DFT results

When hexagonal ZnMoN2 (P63/mmc, hexagonal) (-1.5% biaxial strain in the (10-10) plane) is calculated with TM, the total energy per atom referenced to zero strain is 7.868 meV atom⁻¹ and the average in-plane stress (tensile positive) is -8.509 GPa.
We ran GGA-PBEsol on SrThBr6 (R-3) (+2% biaxial strain in the (0001) plane, other dimensions held) and found that its total energy per atom referenced to zero strain is 1.664 meV atom⁻¹ and its average in-plane stress (tensile positive) is 0.321 GPa.
We ran rev-vdW-DF2 on Zr2Hf2PtSe10 (P3m1) (-0.75% uniaxial strain along [11-20]) and found that its total energy per atom referenced to zero strain is 0.492 meV atom⁻¹ and its uniaxial stress (+ tensile, − compressive) is -0.837 GPa.
When Ta4Nb4MnFe (Cmmm) (+1.6% uniaxial strain along [010]) is calculated with GGA-PBEsol (remark: doubtful), the total energy per atom referenced to zero strain is 3.402 meV atom⁻¹.
We ran GGA-PBEsol on zincblende magnesium selenide (-1.2% biaxial strain in the (111) plane) and found that its total energy per atom referenced to zero strain is 2.033 meV atom⁻¹ and its average in-plane stress (tensile positive) is -1.020 GPa.
We ran PET-OMat-S (machine-learned potential) on trigonal V3Mo2Cr4 (P-3m1, trigonal) (+3% shear strain between [1-100] and [11-20]) and found that its total energy per atom referenced to zero strain is 2.785 meV atom⁻¹ and its shear stress is 2.292 GPa.
When TiO (P-62m) (-1.6% biaxial strain in the (10-10) plane) is calculated with PET-MAD-S 1.6 (machine-learned potential), the total energy per atom referenced to zero strain is 7.935 meV atom⁻¹ and the average in-plane stress (tensile positive) is -7.844 GPa.
When orthorhombic WInO4 (Cmmm, orthorhombic) (+1% biaxial strain in the (001) plane) is calculated with PET-MAD-S 1.6 (machine-learned potential), the total energy per atom referenced to zero strain is 2.739 meV atom⁻¹ and the average in-plane stress (tensile positive) is 3.755 GPa.
We ran optPBE-vdW on 1T-stannic sulfide (-1% uniaxial strain along [1-100]) and found that its total energy per atom referenced to zero strain is 0.829 meV atom⁻¹ and its uniaxial stress (+ tensile, − compressive) is -1.049 GPa.
We ran GFN1-xTB (tight binding) on zincblende beryllium telluride (+1.6% biaxial strain in the (111) plane) and found that its total energy per atom referenced to zero strain is 7.033 meV atom⁻¹ and its average in-plane stress (tensile positive) is 3.201 GPa.
When WMoIr2Co4 (Amm2) (+1% biaxial strain in the (001) plane) is calculated with MACE-MPA-0 (machine-learned potential), the total energy per atom referenced to zero strain is 4.405 meV atom⁻¹ and the average in-plane stress (tensile positive) is 5.421 GPa.
When HfZr3Ni2Ge2Si2 (Cm) (-4.5% biaxial strain in the (010) plane) is calculated with GGA-PBEsol, the total energy per atom referenced to zero strain is 58.06 meV atom⁻¹ and the average in-plane stress (tensile positive) is -14.01 GPa.
We ran PET-MAD-S 1.6 (machine-learned potential) on monoclinic Nb4Co3Ni3Cu2 (Pm, monoclinic) (+1.6% biaxial strain in the (001) plane) and found that its total energy per atom referenced to zero strain is 6.770 meV atom⁻¹ and its average in-plane stress (tensile positive) is 5.279 GPa.
When zinc orthosilicate-V (Imma, orthorhombic) (-3% biaxial strain in the (001) plane) is calculated with PET-OMAD-S (machine-learned potential), the total energy per atom referenced to zero strain is 17.11 meV atom⁻¹ and the average in-plane stress (tensile positive) is -9.757 GPa.
When tetragonal SiGe3O8 (P-4, tetragonal) (-2.4% biaxial strain in the (001) plane) is calculated with GGA-PBEsol, the total energy per atom referenced to zero strain is 1.935 meV atom⁻¹ and the average in-plane stress (tensile positive) is -0.814 GPa.
We ran BEEF-vdW on tetragonal SiSn (I-4, tetragonal) (+1.6% biaxial strain in the (001) plane) and found that its total energy per atom referenced to zero strain is 4.164 meV atom⁻¹ and its average in-plane stress (tensile positive) is 1.472 GPa.
When LaZrPd6 (P4/mmm) (-0.75% uniaxial strain along [100]) is calculated with MACE-MPA-0 (machine-learned potential), the total energy per atom referenced to zero strain is 0.495 meV atom⁻¹ and the uniaxial stress (+ tensile, − compressive) is -1.191 GPa.
We ran r²SCAN on β-Cr2N (P-31m) (+3% uniaxial strain along [1-100], other dimensions held) (remark: doubtful) and found that its total energy per atom referenced to zero strain is 12.51 meV atom⁻¹.
When hexagonal scandium monotelluride (P63/mmc, hexagonal) (+1% biaxial strain in the (0001) plane) is calculated with MACE-MPA-0 (machine-learned potential), the total energy per atom referenced to zero strain is 0.970 meV atom⁻¹ and the average in-plane stress (tensile positive) is 0.608 GPa.
We ran rev-vdW-DF2 on orthorhombic Rb2PdOSe (Imm2, orthorhombic) (+1.8% shear strain between [010] and [001]) and found that its total energy per atom referenced to zero strain is 0.207 meV atom⁻¹ and its shear stress is 0.168 GPa.
When cubic CdHg3S4 (P-43m, cubic) (+3% biaxial strain in the (110) plane, other dimensions held) is calculated with r²SCAN, the total energy per atom referenced to zero strain is 17.42 meV atom⁻¹ and the average in-plane stress (tensile positive) is 3.474 GPa.
We ran MEAM (force field) on osbornite (titanium(III) nitride) (+0.5% biaxial strain in the (001) plane) and found that its total energy per atom referenced to zero strain is 1.026 meV atom⁻¹ and its average in-plane stress (tensile positive) is 3.412 GPa.
We ran r²SCAN+D3(BJ) on monoclinic Mg2BeS3 (Cc, monoclinic) (+4.5% shear strain between [010] and [001]) and found that its total energy per atom referenced to zero strain is 4.563 meV atom⁻¹ and its shear stress is 1.684 GPa.
When tetragonal Pt4Ag3Sn (I4/mmm, tetragonal) (+2.4% biaxial strain in the (110) plane, other dimensions held) is calculated with SG4, the total energy per atom referenced to zero strain is 22.36 meV atom⁻¹ and the average in-plane stress (tensile positive) is 8.713 GPa.
When Pd2CuSn (I4/mmm) (-3% biaxial strain in the (010) plane) is calculated with TM (remark: doubtful), the total energy per atom referenced to zero strain is 14.86 meV atom⁻¹.
We ran LDA on tetragonal MnFe4Al3 (P4/mmm, tetragonal) (-1% uniaxial strain along [001]) (remark: doubtful) and found that its total energy per atom referenced to zero strain is 0.746 meV atom⁻¹ and its uniaxial stress (+ tensile, − compressive) is -2.356 GPa.
We ran PET-OMat-S (machine-learned potential) on tetragonal Ti3Au5 (P4/mmm, tetragonal) (+0.75% shear strain between [001] and [100]) and found that its total energy per atom referenced to zero strain is 0.186 meV atom⁻¹ and its shear stress is 0.464 GPa.
When monoclinic indium digermanate (-3.6% biaxial strain in the (100) plane, other dimensions held) is calculated with GGA-PBEsol, the total energy per atom referenced to zero strain is 33.10 meV atom⁻¹ and the average in-plane stress (tensile positive) is -11.65 GPa.
When HfGeSi2O8 (P3) (-0.8% biaxial strain in the (0001) plane) is calculated with PET-OMAD-S (machine-learned potential), the total energy per atom referenced to zero strain is 0.305 meV atom⁻¹ and the average in-plane stress (tensile positive) is -0.338 GPa.
When γ-GaSe (R3m) (-2% uniaxial strain along [1-100]) is calculated with SevenNet-l3i5+D3(BJ) (machine-learned potential), the total energy per atom referenced to zero strain is 2.113 meV atom⁻¹ and the uniaxial stress (+ tensile, − compressive) is -1.376 GPa.
When hcp gold (P63/mmc, hexagonal) (-0.5% uniaxial strain along [11-20]) is calculated with EAM (force field), the total energy per atom referenced to zero strain is 0.123 meV atom⁻¹ and the uniaxial stress (+ tensile, − compressive) is -0.459 GPa.
When rhombohedral CaNi4O8 (R-3m, rhombohedral) (+1.5% biaxial strain in the (0001) plane) is calculated with SevenNet-l3i5 (machine-learned potential), the total energy per atom referenced to zero strain is 3.537 meV atom⁻¹ and the average in-plane stress (tensile positive) is 3.054 GPa.